r²SCAN+rVV10 gives CeYb₃S₆ (cerium ytterbium sulfide) in #11 an Yb–S nearest-neighbor distance of 2.64 Å and a Ce–S nearest-neighbor distance of 2.84 Å.

r²SCAN+U gives NiReF6 in R-3 a Re–F nearest-neighbor distance of 1.96 Å and a Ni–F nearest-neighbor distance of 2.00 Å.

r²SCAN+U gives FeGaIrO6 in P-31c an Ir–O nearest-neighbor distance of 1.93 Å, a Ga–O nearest-neighbor distance of 1.96 Å and a Fe–O nearest-neighbor distance of 2.04 Å.

r2SCAN predicts that MnNi2 in I41/amd has a Mn–Ni nearest-neighbor distance of 2.49 Å.

r²SCAN+rVV10 predicts that Cs3Al2P3 in P21/m has an Al–P nearest-neighbor distance of 2.35 Å and a Cs–P nearest-neighbor distance of 3.46 Å.

r²SCAN+U+rVV10 predicts that Ra₂MnBr₆ (radium manganese bromide) in #14 has a Mn–Br nearest-neighbor distance of 2.66 Å and a Ra–Br nearest-neighbor distance of 3.33 Å.

r2SCAN gives Sr₂La₆Cu₃IrO₁₆ in #12 a Cu–O nearest-neighbor distance of 1.90 Å, an Ir–O nearest-neighbor distance of 1.97 Å, a La–O nearest-neighbor distance of 2.28 Å and a Sr–O nearest-neighbor distance of 2.40 Å.

r2SCAN predicts that ScTaB₄ (scandium tantalum boride) in #71 has a dNN(B–B) of 1.77 Å, a Sc–B nearest-neighbor distance of 2.45 Å and a Ta–B nearest-neighbor distance of 2.46 Å.

r2SCAN gives AcBS₃ in #33 a B–S nearest-neighbor distance of 1.81 Å and an Ac–S nearest-neighbor distance of 3.02 Å.

r²SCAN+rVV10 gives C6H14N8O4S2 in C2/c a H–N nearest-neighbor distance of 1.02 Å, a C–O nearest-neighbor distance of 1.25 Å, a C–N nearest-neighbor distance of 1.31 Å and a C–S nearest-neighbor distance of 1.69 Å.

r²SCAN+U predicts that NaZnVF₆ (sodium zinc vanadium fluoride) in #163 has a V–F nearest-neighbor distance of 1.95 Å, a Zn–F nearest-neighbor distance of 2.04 Å and a Na–F nearest-neighbor distance of 2.31 Å.

r²SCAN+rVV10 predicts that BaReCl₆ (barium rhenium chloride) in #148 has a Re–Cl nearest-neighbor distance of 2.36 Å and a Ba–Cl nearest-neighbor distance of 3.12 Å.

r2SCAN gives ThU₃S₄ (thorium uranium sulfide) in #65 a U–S nearest-neighbor distance of 2.79 Å and a Th–S nearest-neighbor distance of 2.84 Å.

r2SCAN gives the Ca-Au-Sn compound Ca₃Au₇Sn₃ in #176 an Au–Sn nearest-neighbor distance of 2.76 Å and a Ca–Au nearest-neighbor distance of 2.95 Å.

r2SCAN predicts that SrZn2F7 in Cmmm has a Zn–F nearest-neighbor distance of 1.92 Å and a Sr–F nearest-neighbor distance of 2.56 Å.

r2SCAN gives the Cr-Rh-Ir compound CrRh₂Ir in #40 a Cr–Ir nearest-neighbor distance of 2.65 Å and a Cr–Rh nearest-neighbor distance of 2.65 Å.

r2SCAN predicts that the La-Ag-Bi compound La₅Ag₂Bi in #140 has a La–Ag nearest-neighbor distance of 3.20 Å and a La–Bi nearest-neighbor distance of 3.42 Å.

r²SCAN+rVV10 gives C₇H₄IN in #14 a C–H nearest-neighbor distance of 1.08 Å, a C–N nearest-neighbor distance of 1.16 Å, a dNN(C–C) of 1.38 Å and a C–I nearest-neighbor distance of 2.10 Å.

r2SCAN predicts that NaLiCu2Cl4 in I-42m has a Cu–Cl nearest-neighbor distance of 2.34 Å, a Li–Cl nearest-neighbor distance of 2.35 Å and a Na–Cl nearest-neighbor distance of 2.63 Å.

r2SCAN predicts that O3-NaScO₂ has a Sc–O nearest-neighbor distance of 2.13 Å and a Na–O nearest-neighbor distance of 2.42 Å.

r2SCAN gives the La-Sc-In compound LaScIn₂ in #123 a Sc–In nearest-neighbor distance of 3.09 Å and a La–In nearest-neighbor distance of 3.43 Å.

r2SCAN gives NdCo₂B₂ (neodymium cobalt boride) in #139 a Co–B nearest-neighbor distance of 1.97 Å and a Nd–B nearest-neighbor distance of 3.01 Å.

r2SCAN gives the Ba-Sr-Zn compound Ba₂SrZn₂ in #65 a dNN(Zn–Zn) of 2.58 Å, a Ba–Zn nearest-neighbor distance of 3.49 Å and a dNN(Sr–Sr) of 4.43 Å.

r2SCAN predicts that Ba₂BiRuO₆ (barium bismuth ruthenium oxide) in #194 has a Ru–O nearest-neighbor distance of 1.88 Å, a Bi–O nearest-neighbor distance of 2.14 Å and a Ba–O nearest-neighbor distance of 2.87 Å.